DFT results

Compound  Space group  System  Theory  Remark  Result
TiPO4F  #15  hole carriers  HSE06 + SOC  -  thermoelectric power at 300 K and a carrier density of 1e+18 cm⁻³ 749 uV/K; thermoelectric power at 300 K and a carrier density of 1e+19 cm⁻³ 551 uV/K; thermoelectric power at 300 K and a carrier density of 1e+20 cm⁻³ 355 uV/K; thermoelectric power at 300 K and a carrier density of 1e+21 cm⁻³ 170 uV/K
InBF4  #31  free carriers (electrons)  HSE06 + SOC  -  thermoelectric power at 300 K and a carrier density of 1e+18 cm⁻³ -568 uV/K; thermoelectric power at 300 K and a carrier density of 1e+19 cm⁻³ -373 uV/K; thermoelectric power at 300 K and a carrier density of 1e+20 cm⁻³ -195 uV/K; thermoelectric power at 300 K and a carrier density of 1e+21 cm⁻³ -64 uV/K
HoOCl  #129  hole carriers  DFT-HSE06  -  thermoelectric power at 300 K and a carrier density of 1e+18 cm⁻³ 660 uV/K; thermoelectric power at 300 K and a carrier density of 1e+19 cm⁻³ 462 uV/K; thermoelectric power at 300 K and a carrier density of 1e+20 cm⁻³ 272 uV/K; thermoelectric power at 300 K and a carrier density of 1e+21 cm⁻³ 132 uV/K
anti-Ruddlesden–Popper Ca4As2O  -  hole carriers  HSE06 + SOC  -  thermoelectric power at 300 K and a carrier density of 1e+18 cm⁻³ 478 uV/K; thermoelectric power at 300 K and a carrier density of 1e+19 cm⁻³ 284 uV/K; thermoelectric power at 300 K and a carrier density of 1e+20 cm⁻³ 117 uV/K; thermoelectric power at 300 K and a carrier density of 1e+21 cm⁻³ 42 uV/K
SrAu2P4  Fddd  holes  r2SCAN + SOC  The undoped crystal's own electrons and holes change the coefficient by 10 μV/K or more up to 10¹⁸ per cm³ at 300 K, up to 10¹⁹ at 600 K and up to 10²⁰ at 900 K, and the second set's often at heavier doping and lower temperature too. Those values hang on the gap, and on giving electrons and holes the same relaxation time. r2SCAN usually makes a gap too narrow. HSE06 gives these bands a gap of 0.45 eV  thermoelectric power at 300 K and a carrier density of 1e+18 cm⁻³ 396 uV/K; thermoelectric power at 300 K and a carrier density of 1e+19 cm⁻³ 318 uV/K; thermoelectric power at 300 K and a carrier density of 1e+20 cm⁻³ 126 uV/K; thermoelectric power at 300 K and a carrier density of 1e+21 cm⁻³ 17 uV/K
CdBeGe2P4  #82  hole carriers  HSE06 + SOC  -  thermoelectric power at 300 K and a carrier density of 1e+18 cm⁻³ 446 uV/K; thermoelectric power at 300 K and a carrier density of 1e+19 cm⁻³ 262 uV/K; thermoelectric power at 300 K and a carrier density of 1e+20 cm⁻³ 121 uV/K; thermoelectric power at 300 K and a carrier density of 1e+21 cm⁻³ 51 uV/K
Li2VO2(PO4)  Pna21  electrons  r2SCAN + SOC  The electrons are so heavy that they may hop rather than move in bands, which the calculation assumes  thermoelectric power at 300 K and a carrier density of 1e+18 cm⁻³ -753 uV/K; thermoelectric power at 300 K and a carrier density of 1e+19 cm⁻³ -554 uV/K; thermoelectric power at 300 K and a carrier density of 1e+20 cm⁻³ -356 uV/K; thermoelectric power at 300 K and a carrier density of 1e+21 cm⁻³ -158 uV/K
AlCuTeS  #24  hole carriers  r2SCAN + SOC  The undoped crystal's own electrons and holes change the coefficient by 10 μV/K or more up to 10¹⁸ per cm³ at 900 K, and the second set's often at heavier doping and lower temperature too. Those values hang on the gap, and on giving electrons and holes the same relaxation time. r2SCAN usually makes a gap too narrow. HSE06 gives these bands a gap of 1.65 eV  thermoelectric power at 300 K and a carrier density of 1e+18 cm⁻³ 483 uV/K; thermoelectric power at 300 K and a carrier density of 1e+19 cm⁻³ 302 uV/K; thermoelectric power at 300 K and a carrier density of 1e+20 cm⁻³ 199 uV/K; thermoelectric power at 300 K and a carrier density of 1e+21 cm⁻³ 114 uV/K
antiperovskite SnSr3O  #221  hole carriers  r2SCAN + SOC  The undoped crystal's own electrons and holes change the coefficient by 10 μV/K or more up to 10¹⁹ per cm³ at 300 K, up to 10¹⁹ at 600 K and up to 10²⁰ at 900 K, and the second set's often at heavier doping and lower temperature too. Those values hang on the gap, and on giving electrons and holes the same relaxation time. r2SCAN usually makes a gap too narrow. HSE06 gives these bands no gap  thermoelectric power at 300 K and a carrier density of 1e+18 cm⁻³ 23 uV/K; thermoelectric power at 300 K and a carrier density of 1e+19 cm⁻³ 102 uV/K; thermoelectric power at 300 K and a carrier density of 1e+20 cm⁻³ 43 uV/K
TiSrTeO6  #149  free carriers (electrons)  HSE06 + SOC  -  thermoelectric power at 300 K and a carrier density of 1e+18 cm⁻³ -489 uV/K; thermoelectric power at 300 K and a carrier density of 1e+19 cm⁻³ -294 uV/K; thermoelectric power at 300 K and a carrier density of 1e+20 cm⁻³ -124 uV/K; thermoelectric power at 300 K and a carrier density of 1e+21 cm⁻³ -36 uV/K
PdTeI2  P-1  holes  HSE06 + SOC  -  thermoelectric power at 300 K and a carrier density of 1e+18 cm⁻³ 476 uV/K; thermoelectric power at 300 K and a carrier density of 1e+19 cm⁻³ 280 uV/K; thermoelectric power at 300 K and a carrier density of 1e+20 cm⁻³ 123 uV/K; thermoelectric power at 300 K and a carrier density of 1e+21 cm⁻³ 56 uV/K
skippenite (Bi2TeSe2)  -  free carriers (electrons)  r2SCAN + SOC  The undoped crystal's own electrons and holes change the coefficient by 10 μV/K or more up to 10¹⁸ per cm³ at 300 K, up to 10¹⁹ at 600 K and up to 10²⁰ at 900 K, and the second set's often at heavier doping and lower temperature too. Those values hang on the gap, and on giving electrons and holes the same relaxation time. r2SCAN usually makes a gap too narrow. HSE06 gives these bands a gap of 0.19 eV  thermoelectric power at 300 K and a carrier density of 1e+18 cm⁻³ -165 uV/K; thermoelectric power at 300 K and a carrier density of 1e+19 cm⁻³ -90 uV/K; thermoelectric power at 300 K and a carrier density of 1e+20 cm⁻³ -43 uV/K